Calculated properties

- Cs$_2$GeI$_3$Cl in #36: r²SCAN+rVV10 total spin moment per formula unit 0.00 μB
- La$_2$NbAg in #51: r2SCAN meta-GGA total spin moment per formula unit 0.00 μB
- Cs$_2$KYI$_6$ in #225: r²SCAN+rVV10 total spin moment per formula unit 0.00 μB
- LiNi$_{16}$Ge$_{15}$ in #6: r2SCAN meta-GGA total spin moment per formula unit 0.00 μB
- Mn$_2$ON in #123: r2SCAN meta-GGA total spin moment per formula unit 0.00 μB
- Ti$_2$CH$_2$ in #164: r²SCAN+rVV10 total spin moment per formula unit 0.00 μB
- CaHf$_{15}$O$_{31}$ in #1: r2SCAN meta-GGA total spin moment per formula unit 0.00 μB
- CoNi$_{12}$Ga$_3$ in #123: GGA-PBEsol total spin moment per formula unit 5.86 μB
- SrRuCdH$_6$ in #216: r2SCAN meta-GGA total spin moment per formula unit 0.00 μB
- GdNi4Si in Cmmm: r2SCAN meta-GGA (remark: the magnetic order is undecided) total spin moment per formula unit 7.10 μB
- La3NdTe4Cl4 in I4mm: GGA-PBEsol (remark: another spin order may be lower) total spin moment per formula unit 3.04 μB
- SnGeC in #2: r2SCAN meta-GGA total spin moment per formula unit 0.00 μB
- Ta$_2$Re in #164: r2SCAN meta-GGA total spin moment per formula unit 0.00 μB
- VMnFeGe in F-43m: r2SCAN meta-GGA total spin moment per formula unit 4.0 μB
- CrAu$_7$ in #225: r2SCAN meta-GGA total spin moment per formula unit 4.51 μB
- BiMoO$_4$ in #63: r²SCAN+rVV10 total spin moment per formula unit 0.00 μB
- CoFeTi$_4$S$_8$ in #2: r2SCAN meta-GGA total spin moment per formula unit 3.43 μB
- CsLuTa2O7 in R3: r2SCAN meta-GGA total spin moment per formula unit 0.00 μB
- NiSe5 in Cmmm: r²SCAN+rVV10 total spin moment per formula unit 0.00 μB
- Sr$_2$Mn$_2$ZnPb$_3$ in #107: GGA-PBE (remark: another spin order may be lower) total spin moment per formula unit 6.49 μB
- Tl$_2$PbIn$_2$Te$_3$ in #108: r²SCAN+rVV10 total spin moment per formula unit 0.00 μB
- Cs$_2$PtH$_6$ in #225: r2SCAN meta-GGA total spin moment per formula unit 0.00 μB
- ZnBe$_2$Te$_3$ in #5: r²SCAN+rVV10 total spin moment per formula unit 0.00 μB
- Cs$_2$TeF$_6$ in #164: r2SCAN meta-GGA total spin moment per formula unit 0.00 μB
- SrAu$_2$GeSe$_4$ in #23: r²SCAN+rVV10 total spin moment per formula unit 0.00 μB
- Sr$_4$BiAsO in #107: r²SCAN+rVV10 total spin moment per formula unit 0.00 μB
- ErYZnCd in #216: GGA-PBEsol (remark: another spin order may be lower) total spin moment per formula unit 2.47 μB
- ScHfTiB6 in P-6m2: r²SCAN+rVV10 total spin moment per formula unit 0.00 μB
- CdMoSbO$_6$ in #102: r²SCAN+U total spin moment per formula unit 0.00 μB
- GdCu$_3$O$_3$ in #167: r2SCAN meta-GGA total spin moment per formula unit 0.00 μB
- Au4TlPbSb2 in Pm: r2SCAN meta-GGA total spin moment per formula unit 0.00 μB
- KCrO$_2$ in #194: HSEsol (remark: not the ground state) total spin moment per formula unit 3.0 μB